crystal, space group, case, functional, remark, result
In₅PAs₂Sb₂, "Imm2, #44", shear strain of +2.4% between the [100] and [001] directions, SCAN0, "doubtful: the step to a band edge, which was taken from another method's bands, may not hold here", computed min. direct gap 0.846 eV
Bi₂Sn₃Se₆, "R3̄m, #166", -, r2SCAN+rVV10, -, elastic stiffness constant C11 88.3 GPa; elastic stiffness constant C12 25.0 GPa; elastic stiffness constant C13 27.1 GPa; elastic stiffness constant C33 50.0 GPa; elastic stiffness constant C44 28.9 GPa; elastic stiffness constant C14 -13.8 GPa
ordered Si₀.₅Sn₀.₅, "Pmm2, #25", -, r2SCAN, -, lowest q = 0 optical phonon frequency ν_opt (minus sign if imaginary) 67.94 cm⁻¹; average lattice thermal conductivity at room temperature 33.40 W/(m K); average lattice thermal conductivity of the isotopically pure crystal at room temperature 37.14 W/(m K)
VW₆O₁₂, "P1, #1", -, r2SCAN, -, formation enthalpy -1.99 eV/atom
CaYZn2Ga2, P-3m1, -, PBEsol, -, mean atomic volume 20.2 Å³/atom
KDyO₂, "R3̄m, #166", -, r2SCAN, -, effective mass of conduction electrons within the a–b plane 0.67 m_0; c-axis electron effective mass 0.66 m_0
Zr₂TiTe₄, "C2/m, #12", -, r2SCAN+rVV10, -, DOS(E_F) 0.51 per eV per atom
β-trisilicon tetranitride, "P6₃/m, #176", "Si self-interstitial, at the chemical potential limit most favorable to the defect", r2SCAN with HSE06 band edges, further charges may be stable, defect formation energy of the -2 charge state for E_F at the valence band edge 15.63 eV; defect formation energy of the -3 charge state for E_F at the valence band edge 20.98 eV; defect formation energy of the -4 charge state for E_F at the valence band edge 26.53 eV
LaPtSi, "I4₁md, #109", "(001) plane strained biaxially by -1.5%, remaining dimensions unchanged", PET-OMat-S (machine-learned potential), -, lowest q = 0 optical phonon frequency ν_opt (minus sign if imaginary) 67.70 cm⁻¹
La3RhIn5, P-62m, -, r2SCAN, -, interband imaginary permittivity ε″ at 3 eV 14; interband imaginary permittivity ε″ at 5 eV 8.2
ordered Mg₂In₂.₅Ga₀.₅, "P1̄, #2", -, r2SCAN, -, elastic stiffness constant C44 15.8 GPa; elastic stiffness constant C55 16.0 GPa; elastic stiffness constant C66 18.9 GPa; elastic stiffness constant C14 -3.0 GPa; elastic stiffness constant C15 -2.1 GPa; elastic stiffness constant C16 3.6 GPa
Y2PdAg6, C2/m, -, r2SCAN, -, DOS(E_F) 0.38 per eV per atom
Ta₃B₂, "P4/mbm, #127", "Nb-on-Ta substitution (12-fold site), 1/24 substitution", vdW-DF3-opt1, -, electronic DOS in a window of about ±0.4 eV centered on the Fermi energy 0.291 states/eV per atom
Fe₂CoSn, "F4̄3m, #216", -, PBEsol, -, lowest q = 0 optical phonon frequency ν_opt (minus sign if imaginary) 179.5 cm⁻¹
Ba₃LaRh₂O₉, "P3̄m1, #164", -, r2SCAN, -, elastic stiffness constant C11 224 GPa; elastic stiffness constant C12 103 GPa; elastic stiffness constant C13 98.9 GPa; elastic stiffness constant C33 173 GPa; elastic stiffness constant C44 65.3 GPa; elastic stiffness constant C14 -2.7 GPa
La₂Zr₂O₇ (lanthanum zirconium oxide), "C2/m, #12", "vacant O site, 2c site (0, 0, 0.5), most favorable growth conditions for this defect", r2SCAN with HSE06 band edges, -, defect formation energy of the -4 charge state for E_F at the valence band edge 23.69 eV
C12H12O4, P-1, -, r2SCAN+rVV10, -, mean net atomic charge of C from Bader analysis 0.32 e; mean net atomic charge of H from Bader analysis 0.07 e; mean net atomic charge of O from Bader analysis -1.16 e
Mg₂Zn₂Ga, "Immm, #71", -, r2SCAN, -, modulus of the zinc nuclear quadrupole coupling e²Qq/h 7.73 MHz; highest Zn NQR frequency 2.31 MHz; V_zz(Ga) 8.37 ×10²¹ V/m²; asymmetry parameter η of the Ga EFG tensor 0.55; modulus of the gallium nuclear quadrupole coupling e²Qq/h 34.6 MHz; highest Ga NQR frequency 18.2 MHz
CuIn₄, "P4/mmm, #123", -, r2SCAN, -, V_zz(Cu) 0.41 ×10²¹ V/m²; asymmetry parameter η of the Cu EFG tensor 0.00; modulus of the copper nuclear quadrupole coupling e²Qq/h 2.19 MHz; highest Cu NQR frequency 1.10 MHz; V_zz(In) 8.13 ×10²¹ V/m²; asymmetry parameter η of the In EFG tensor 0.37
Ibam Ba₂ZnAs₂(010)/F4̄3m InSb(110) interface, -, -, r2SCAN+rVV10 with HSE06 band edges, -, valence-band offset (Ba₂ZnAs₂ minus InSb) 0.102 eV; conduction-band offset (Ba₂ZnAs₂ minus InSb) 1.13 eV
YSc5Pd6, Cmmm, -, r2SCAN, -, reflectivity (450 nm) 26 %; reflectivity (550 nm) 41 %; reflectivity (633 nm) 60 %; reflectivity (650 nm) 63 %
SrSc(PO4)2, C2/m, -, r2SCAN, -, computed E_gap 0.00 eV
Hf3Fe2In, P4/mmm, -, r2SCAN+SOC, -, orbital moment of Fe for c-axis magnetisation 0.049 μB; m_orb(Fe) for M ∥ a 0.038 μB
Er2Ru3Si5, Ibam, -, r2SCAN, -, average imaginary part of the interband relative permittivity (800–2500 nm) 23
K₂SbCl₃F₂, "P2₁2₁2₁, #19", -, r2SCAN, -, splitting of the top two valence bands 0.00 eV
Ca₂CmNbO₆, "Pc, #7", -, r2SCAN, -, average electron effective mass 3.10 m_0
Y₂Ru₃Cu, "R3̄m, #166", -, PBEsol, -, electronic DOS in a window of about ±0.2 eV centered on the Fermi energy 1.034 states/eV per atom; VRH shear modulus G 47.23 GPa; Young's modulus (Voigt–Reuss–Hill average) 129.3 GPa; elastic stiffness constant C11 244.3 GPa; elastic stiffness constant C12 172.5 GPa; elastic stiffness constant C13 103.9 GPa
LiAlOS, Pmc21, -, r2SCAN, -, m*_DOS (electrons) 0.40 m_0; effective DOS N_c (T = 300 K) 6.4e+18 cm^-3; ΔE to next CB 0.68 eV; m_h 1.2 m_0; m_dh* 1.9 m_0; effective density of states in the valence band at room temperature 6.7e+19 cm^-3
In₄Al₃As₄Sb₃, "R3m, #160", in the unit cell of In₄Al₃P₄Sb₃, r2SCAN, -, average nearest-neighbor distance 2.542 angstrom; mean distance between the arsenic site and the 4 closest atoms 2.566 angstrom
LuScTiCo₃, "C2/m, #12", -, PBEsol, -, electronic DOS in a window of about ±0.4 eV centered on the Fermi energy 0.692 states/eV per atom; DOS spin polarization near E_F 7.61 %; maximum site-projected spin moment 0.526 μB; ΔE_mix vs. Cmmm Sc₂TiCo₃ and Cmmm Lu₂TiCo₃ 8.527 meV atom⁻¹
MnFe2, I4/mmm, -, r2SCAN, -, V_zz(Mn) 0.05 ×10²¹ V/m²; asymmetry parameter η of the Mn EFG tensor 0.00; modulus of the manganese nuclear quadrupole coupling e²Qq/h 0.407 MHz; highest Mn NQR frequency 0.122 MHz; V_zz(Fe) 2.38 ×10²¹ V/m²; asymmetry parameter η of the Fe EFG tensor 0.00
SrCa3La2Sb2O12, P1, -, r2SCAN, -, "Pugh's ratio B/G 2.03; speed of longitudinal sound waves 6.33 km s⁻¹; v_t 3.45 km s⁻¹; average sound velocity 3.85 km s⁻¹; Debye temperature 477 K; κ_L,min 1.3 W/(m K)"